Simulation summary

According to r²SCAN, Y₃Cu₂Al₇ (space group R3̄m) has a volume of the unit cell (hexagonal axes, Z = 3) of 658.1 Å³.
At the PBE+U level, Mn₃WO₆ (space group P1̄) shows a unit cell volume (20 atoms) of 250.4 Å³.
At the PET-OMAD-S (machine-learned potential) level, La₂CH₂ (space group I4̄m2) shows a unit cell volume of 250.1 Å³, a number of formula units Z of 2 and a volume per atom of 25.01 Å³.
According to GFN1-xTB (tight binding), NbWSSe₃ (space group P3m1) (remark: doubtful: it relaxed to a cell whose proportions differ from the given one's by over 8%) has a volume of the conventional unit cell (6 atoms) of 107.0 Å³ and a volume per atom of 17.83 Å³.
According to MACE-MPA-0 (machine-learned potential), Sr₃ZnPtO₆ (space group R3̄c) has a volume of the unit cell (hexagonal axes) of 933.1 Å³ and a number of atoms in the cell of 66.
At the r2SCAN+SOC level, Nb2Ga5Pd (space group C222) shows a unit cell volume of 252.2 Å³, a number of atoms in the cell of 16 and a volume per atom of 15.76 Å³.
At the r2SCAN+SOC level, Sc2Pd2AgAu (space group Amm2) shows a unit cell volume of 210.5 Å³ and a number of atoms in the cell of 12.
According to MACE-MPA-0 (machine-learned potential), K2La2Si3O10 (space group I4/mmm) has a cell volume V of 406.3 Å³, a number of formula units Z of 2 and a volume per atom of 11.95 Å³.